| Crystal | Space group | Functional | Remark | Result |
|---|---|---|---|---|
| ordered Zr0.5Ti0.5O2 | I-4m2, #119 | PET-OMAD-S (machine-learned potential) | - | cell volume V 152.7 Å³; number of atoms in the cell 12 |
| wadeite-type Rb2TiSi3O9 | - | r2SCAN | - | unit-cell volume (30 atoms) 412.5 Å³ |
| Ni2AsBr | P-4m2 | r2SCAN | - | unit cell volume 73.98 Å³; number of formula units Z 1; volume per atom 18.49 Å³ |
| LaScPS | R3m, #160 | PET-OMAD-S (machine-learned potential) | - | unit-cell volume (hexagonal axes, 12 atoms) 257.4 Å³ |
| Ge2SiC | R3m, #160 | LDA | - | unit cell volume (hexagonal axes) 193.1 Å³; number of atoms in the cell 12; volume per atom 16.09 Å³ |
| BaAg2Ga3 | P6/mmm, #191 | PBEsol | - | volume of the conventional unit cell (Z = 1) 124.6 Å³ |
| Cd2HgZnS4 | Cm, #8 | r2SCAN | - | unit-cell volume 384.0 Å³; number of formula units Z 2 |
| Re2CoOs | Cmcm, #63 | r2SCAN | - | unit cell volume (Z = 4) 213.0 Å³; volume per atom 13.31 Å³ |
| β-Sn | I41/amd | PBE | - | unit cell volume (4 atoms) 113.3 Å³ |
| LaIrPdSb2 | P4/nmm, #129 | r2SCAN | - | cell volume 224.1 Å³; number of formula units Z 2 |
| CaPtGe3 | I4mm, #107 | r2SCAN | - | unit cell volume (10 atoms) 198.0 Å³; volume per atom 19.80 Å³ |
| MgTiAg4 | Cmmm, #65 | r2SCAN | - | unit cell volume 205.3 Å³; number of formula units Z 2 |
| Mn2VNbO6 | R3, #146 | PBEsol | not the ground state | cell volume (hexagonal axes, 30 atoms) 323.5 Å³; volume per atom 10.78 Å³ |
| Sr3TiTa4O15 | Pc | r2SCAN | - | cell volume V (Z = 2) 611.8 Å³; volume per atom 13.30 Å³ |
| AlO(OH) | Fdd2, #43 | HSE06 | - | unit-cell volume (64 atoms) 444.2 Å³ |
| NaAlI4 | I-4, #82 | SG4 | doubtful: it relaxed to a cell whose proportions differ from the given one's by over 8% | conventional cell volume 590.3 Å³; number of atoms in the cell 12 |
| langasite-type Sr3Al3Si2TaO14 | - | PBEsol | - | unit cell volume (23 atoms) 291.3 Å³ |
| AgInS2 | Pmn21, #31 | PET-OMat-S (machine-learned potential) | - | unit-cell volume (Z = 2) 205.5 Å³ |
| Pt2Cu2Al | I4/mmm, #139 | HSE06 | - | unit cell volume 134.7 Å³; number of formula units Z 2; volume per atom 13.47 Å³ |
| NaGeBr3 | Cmc21 | r2SCAN+rVV10 | - | volume of the conventional unit cell (Z = 4) 552.8 Å³; volume per atom 27.64 Å³ |
| ScAlO3 | C2/m | PBE | - | unit cell volume (Z = 4) 230.1 Å³ |
| orthorhombic BaI2 | Pnma | PBE+D3(BJ) | - | unit cell volume (12 atoms) 495.9 Å³ |
| Sc4Ni3Rh | Pmmm, #47 | r2SCAN | - | conventional cell volume 127.0 Å³; number of formula units Z 1 |
| Cd3PClI2 | Pm, #6 | optB88-vdW | - | cell volume V 241.7 Å³; number of formula units Z 1 |
| Li4Tl2CS | R-3m | AM05 | - | conventional cell volume (hexagonal axes) 436.6 Å³; number of formula units Z 3 |
| ilmenite MgSnO3 | - | PET-MAD-S 1.6+D3(BJ) (machine-learned potential) | - | unit-cell volume (hexagonal axes, Z = 6) 335.4 Å³; volume per atom 11.18 Å³ |
| V4AlTe8 | F-43m, #216 | SevenNet-l3i5 (machine-learned potential) | - | conventional cell volume 1386 Å³; number of formula units Z 4; volume per atom 26.65 Å³ |
| TiV4SiSb2 | I4/mcm, #140 | r2SCAN | - | cell volume V 510.1 Å³; number of formula units Z 4 |
| beta-quartz GeO2 | P6222, #180 | PET-MAD-S 1.6+D3(BJ) (machine-learned potential) | - | unit cell volume (Z = 3) 146.7 Å³; volume per atom 16.30 Å³ |
| La3ScN | Pm-3m, #221 | MACE-MPA-0 (machine-learned potential) | - | conventional cell volume (5 atoms) 137.8 Å³ |
| WRu3AlGa | I4/mmm, #139 | HSE06 | - | cell volume 330.2 Å³; number of formula units Z 4; volume per atom 13.76 Å³ |
| TiRhAl2 | P4mm | AM05 | - | unit-cell volume (4 atoms) 58.52 Å³ |